Calculated properties

compound & space group & case & method & remark & result & measured \\
\hline
O6 W1 Y2 & P2_12_12_1 & - & r2SCAN & - & vibrational entropy (50 K) 11.7 J/(mol K); vibrational entropy (100 K) 45.0 J/(mol K); vibrational entropy (200 K) 116.1 J/(mol K); vibrational entropy (298 K) 178.2 J/(mol K); vibrational entropy (600 K) 312.3 J/(mol K); vibrational entropy (1000 K) 421.2 J/(mol K) & O6 W1 Y2 (P2/c): standard entropy = 155 J/(mol K) \\
Ti2W10AlCu3 & Fmm2 & - & PBEsol+DMFT & - & electronic heat capacity coefficient γ 37.71 mJ/(mol K²) & - \\
Ca6 S8 Zr1 & Fm-3m & - & r2SCAN & - & isochoric heat capacity (50 K) 61 J/(mol K); isochoric heat capacity (100 K) 195 J/(mol K); isochoric heat capacity (200 K) 310 J/(mol K); isochoric heat capacity (298 K) 344 J/(mol K); isochoric heat capacity (600 K) 366 J/(mol K); isochoric heat capacity (1000 K) 370 J/(mol K) & - \\
Mg1 Ti2 & I4/mmm & - & r2SCAN & - & energy above hull 32 meV/atom; cohesive energy 3.66 eV/atom; states at Fermi level 0.48 per eV per atom; unenhanced Sommerfeld coefficient 3.39 mJ/(mol K²); density 3.53 g/cm³ & - \\
orthorhombic B19 TiNi & - & - & PBEsol+DMFT & - & electronic heat capacity coefficient γ 6.464 mJ/(mol K²) & - \\
Bi1 Cu2 Sc5 & I4/mcm & - & r2SCAN & - & energy above hull 17 meV/atom; cohesive energy 4.15 eV/atom; states at Fermi level 1.04 per eV per atom; unenhanced Sommerfeld coefficient 19.68 mJ/(mol K²); density 5.53 g/cm³; formation energy with spin-orbit coupling -0.363 eV/atom & - \\
YMnAl5 & P4/mmm & - & r2SCAN & - & energy above hull 70 meV/atom; cohesive energy 3.93 eV/atom; states at Fermi level 0.43 per eV per atom; unenhanced Sommerfeld coefficient 7.14 mJ/(mol K²); density 3.64 g/cm³ & - \\
amorphous IZO (Zn:In = 70:30) & - & - & r²SCAN+rVV10 & a learned potential made the glass & vibrational entropy at 300 K 2.83 k_B per atom; zero-point energy 57.6 meV/atom & - \\
ordered Hg0.5Cd0.5Te0.5Se0.5 & R3m & - & r²SCAN+rVV10 & - & isochoric heat capacity (50 K) 26.6 J/(mol K); isochoric heat capacity (100 K) 40.6 J/(mol K); isochoric heat capacity (200 K) 47.2 J/(mol K); isochoric heat capacity (298 K) 48.6 J/(mol K); isochoric heat capacity (600 K) 49.6 J/(mol K); isochoric heat capacity (1000 K) 49.8 J/(mol K) & - \\
HfO2 & Pmn21 & - & r2SCAN & - & vibrational entropy (50 K) 3.6 J/(mol K); vibrational entropy (100 K) 14.1 J/(mol K); vibrational entropy (200 K) 36.9 J/(mol K); vibrational entropy (298 K) 57.0 J/(mol K); vibrational entropy (600 K) 101.7 J/(mol K); vibrational entropy (1000 K) 138.0 J/(mol K) & HfO2 (phase not stated): standard entropy = 59.27 J/(mol K) (298.15 K) \\
CaSn(H2PO2)6 & R-3 & - & r²SCAN+rVV10 & - & isochoric heat capacity (50 K) 102 J/(mol K); isochoric heat capacity (100 K) 208 J/(mol K); isochoric heat capacity (200 K) 326 J/(mol K); isochoric heat capacity (298 K) 410 J/(mol K); isochoric heat capacity (600 K) 582 J/(mol K); isochoric heat capacity (1000 K) 682 J/(mol K) & - \\
Ge1 La2 Pt8 & Amm2 & - & r2SCAN & - & energy above hull 0.0 meV/atom; cohesive energy 6.15 eV/atom; states at Fermi level 0.44 per eV per atom; unenhanced Sommerfeld coefficient 11.4 mJ/(mol K²); density 15.16 g/cm³; formation energy with spin-orbit coupling -0.915 eV/atom & - \\
Ba2Pd4GeAs3 & P-4m2 & - & r2SCAN & - & energy above hull 53 meV/atom; cohesive energy 4.09 eV/atom; states at Fermi level 0.56 per eV per atom; unenhanced Sommerfeld coefficient 13.2 mJ/(mol K²); density 7.86 g/cm³ & - \\
Ag2 Cr2 Ge1 S6 & C2/m & - & r2SCAN & - & isochoric heat capacity (50 K) 62 J/(mol K); isochoric heat capacity (100 K) 132 J/(mol K); isochoric heat capacity (200 K) 216 J/(mol K); isochoric heat capacity (298 K) 244 J/(mol K); isochoric heat capacity (600 K) 266 J/(mol K); isochoric heat capacity (1000 K) 272 J/(mol K) & - \\
Cd2 Mg1 O3 & Cmc2_1 & - & r2SCAN & - & vibrational entropy (50 K) 18.0 J/(mol K); vibrational entropy (100 K) 47.4 J/(mol K); vibrational entropy (200 K) 101.4 J/(mol K); vibrational entropy (298 K) 145.2 J/(mol K); vibrational entropy (600 K) 238.2 J/(mol K); vibrational entropy (1000 K) 312.0 J/(mol K) & - \\
Al14 Au9 Sm2 & I4/mmm & temperature: melting, phases: both & ab initio molecular dynamics (r²SCAN, at a learned potential's melting point) & - & heat of fusion by ab initio dynamics 710 kJ/mol; change of volume on melting 3.6 %; density of the melt at the calculated melting point, by ab initio dynamics 7.96 g/cm³; density of states at the Fermi level of the melt at the calculated melting point, by ab initio dynamics 0.39 per eV and atom; volume of the crystal at the calculated melting point, by ab initio dynamics 19.75 Å³ per atom & - \\
Co1 Se1 & Pmmn & - & r²SCAN+rVV10 & - & energy above hull 101 meV/atom; cohesive energy 4.05 eV/atom; states at Fermi level 0.43 per eV per atom; unenhanced Sommerfeld coefficient 2.04 mJ/(mol K²); density 6.00 g/cm³ & Co1 Se1 (P63/mmc): cohesive energy = 721 kJ/mol (heats of formation); Co1 Se1 (phase not stated): density = 7.65 g/cm³ (hexagonal) \\
Co1 Ge1 Si1 Y1 & Cmcm & - & PBEsol+DMFT & - & electronic heat capacity coefficient γ 4.788 mJ/(mol K²) & - \\
Be1 Hg1 S2 & R3m & - & PBEsol & - & entropy at 298.15 K 119.52 J/(mol K) & - \\
CoAg2Cu & R3m & (11-20) surface, 5.4 Å film & PBEsol+DMFT & - & electronic heat capacity coefficient γ 91.84 mJ/(mol K²) & - \\
Al1 Pd3 Sn4 Sr2 & P-4m2 & - & r2SCAN & - & energy above hull 89 meV/atom; cohesive energy 3.92 eV/atom; states at Fermi level 0.40 per eV per atom; unenhanced Sommerfeld coefficient 9.5 mJ/(mol K²); density 7.05 g/cm³; formation energy with spin-orbit coupling -0.666 eV/atom & - \\
Ga2 Ti3 & P4/mbm & - & r2SCAN & - & energy above hull 40 meV/atom; cohesive energy 4.42 eV/atom; states at Fermi level 0.62 per eV per atom; unenhanced Sommerfeld coefficient 7.25 mJ/(mol K²); density 5.71 g/cm³ & - \\
Ni2Ir & Cm & - & r2SCAN & - & energy above hull 61 meV/atom; cohesive energy 5.43 eV/atom; states at Fermi level 1.14 per eV per atom; unenhanced Sommerfeld coefficient 8.10 mJ/(mol K²); density 14.2 g/cm³; formation energy with spin-orbit coupling 0.038 eV/atom & - \\
HfCo3B & Pm-3m & - & r2SCAN & - & energy above hull 120 meV/atom; cohesive energy 5.65 eV/atom; states at Fermi level 0.25 per eV per atom; unenhanced Sommerfeld coefficient 3.00 mJ/(mol K²); density 10.73 g/cm³; formation energy with spin-orbit coupling -0.306 eV/atom & - \\